DFT results

Q: What does r²SCAN give for LiCaSb (Pnma, no. 62)?
A: The vibrational free energy (50 K) is 35 meV/atom, the vibrational free energy (100 K) is 31 meV/atom, the vibrational free energy (200 K) is 13 meV/atom, the vibrational free energy (298 K) is -16 meV/atom, the vibrational free energy (600 K) is -146 meV/atom and the vibrational free energy (1000 K) is -377 meV/atom.

Q: What does r²SCAN give for Nd2MgTiO6 (P21/c)?
A: The vibrational free energy (50 K) is 64 meV/atom, the vibrational free energy (100 K) is 62 meV/atom, the vibrational free energy (200 K) is 53 meV/atom, the vibrational free energy (298 K) is 37 meV/atom, the vibrational free energy (600 K) is -50 meV/atom and the vibrational free energy (1000 K) is -220 meV/atom.

Task: estimate the r2SCAN+rVV10 result for La4N2Te2S (C2/m).
Answer: vibrational free energy (50 K) 34 meV/atom, vibrational free energy (100 K) 29 meV/atom, vibrational free energy (200 K) 9 meV/atom, vibrational free energy (298 K) -23 meV/atom, vibrational free energy (600 K) -160 meV/atom and vibrational free energy (1000 K) -400 meV/atom

Q: What does r²SCAN give for Cr₃Rh (Pm-3n, no. 223)?
A: The vibrational free energy (50 K) is 35 meV/atom, the vibrational free energy (100 K) is 32 meV/atom, the vibrational free energy (200 K) is 17 meV/atom, the vibrational free energy (298 K) is -8 meV/atom, the vibrational free energy (600 K) is -130 meV/atom and the vibrational free energy (1000 K) is -350 meV/atom.

Q: What does r2SCAN+U give for Zn₂Co₃O₈ (P-1, no. 2)?
A: The vibrational free energy (50 K) is 77 meV/atom, the vibrational free energy (100 K) is 76 meV/atom, the vibrational free energy (200 K) is 69 meV/atom, the vibrational free energy (298 K) is 56 meV/atom, the vibrational free energy (600 K) is -17 meV/atom and the vibrational free energy (1000 K) is -168 meV/atom.

Task: estimate the r²SCAN result for Ga₈As₇N (F-43m, no. 216).
Answer: vibrational free energy (50 K) 36 meV/atom, vibrational free energy (100 K) 33 meV/atom, vibrational free energy (200 K) 15 meV/atom, vibrational free energy (298 K) -12 meV/atom, vibrational free energy (600 K) -138 meV/atom and vibrational free energy (1000 K) -364 meV/atom

Task: estimate the r²SCAN result for Nb2Co2AlBi (I-42d).
Answer: vibrational free energy (50 K) 39 meV/atom, vibrational free energy (100 K) 36 meV/atom, vibrational free energy (200 K) 22 meV/atom, vibrational free energy (298 K) -2 meV/atom, vibrational free energy (600 K) -118 meV/atom and vibrational free energy (1000 K) -331 meV/atom

Task: estimate the r²SCAN result for Ba₄RhO₆ (R-3c, no. 167).
Answer: vibrational free energy (50 K) 44 meV/atom, vibrational free energy (100 K) 41 meV/atom, vibrational free energy (200 K) 25 meV/atom, vibrational free energy (298 K) 0.0 meV/atom, vibrational free energy (600 K) -116 meV/atom and vibrational free energy (1000 K) -328 meV/atom